Computed values

crystal & space group & theory & result \\
\hline
NaCl-type CdSe & - & rSCAN & unit cell volume (Z = 4) 183.2 Å³ \\
AgScSe2 & P-3m1 & r2SCAN & volume of the conventional unit cell (4 atoms) 87.24 Å³ \\
GeB4O7 & Pmn21 & r2SCAN & unit cell volume 198.5 Å³; number of atoms in the cell 24 \\
Ge9C & Cm & PET-MAD-S 1.6 (machine-learned potential) & cell volume (Z = 2) 405.6 Å³ \\
Ga2Fe3C & P4_132 & PBE & volume of the unit cell 261.6 Å³; number of atoms in the cell 24 \\
cuspidine-type Ga2Gd4O9 & - & r2SCAN & cell volume V (Z = 4) 868.8 Å³ \\
MnFe2Si & Fm-3m & PBEsol & unit cell volume 170.3 Å³; number of atoms in the cell 16; volume per atom 10.64 Å³ \\
Au & Fm-3m & LDA & conventional cell volume (4 atoms) 66.70 Å³; volume per atom 16.68 Å³ \\